Calculated properties

PBEsol run on Si: the Si(001) surface with 1 C, 1 Si, 1 Sn and 2 H added, structure 7b2b21 finished: energy referenced to the starting point = -0.48 eV